DFT results

r²SCAN run on yttrium trihydride (P6₃/mmc, no. 194) finished: net moment = 0.00 μB/formula unit
LDA run on Ce₂Sb (I4/mmm, no. 139) finished: total spin moment = 1.22 μB per formula unit
r2SCAN+rVV10 run on RbTlTeO₃ (P2₁/c, no. 14) finished: total spin moment = 0.00 μB per formula unit
r2SCAN+rVV10 run on KNa₂P (Pmmn, no. 59) finished: total magnetic moment = 0.00 μB/formula unit
GGA-PBE run on ThRuC (P4₂/mmc, no. 131) finished: total spin moment = 0.00 μB/formula unit
r²SCAN run on Zr₃Ti₃NiAs₂ (P6̄2m, no. 189) finished: net magnetic moment = 0.00 μB per formula unit
rev-vdW-DF2 run on ScTaC (P3m1, no. 156) finished: net moment per formula unit = 0.00 μB
r2SCAN+rVV10 run on Cu5Sc3Se7 (P3) finished: total spin moment per formula unit = 0.00 μB
r²SCAN run on Ni₂Si₃ (P3̄m1, no. 164) finished: total magnetic moment = 0.00 μB per formula unit
r²SCAN run on Li3LaSbAs (P2/m) finished: magnetic moment = 0.00 μB/formula unit
r2SCAN+rVV10 run on CdIn2I4 (P21) finished: magnetic moment = 0.00 μB/formula unit
r2SCAN+rVV10 run on InSb₂S₄Cl (C2/m, no. 12) finished: total spin moment = 0.00 μB per formula unit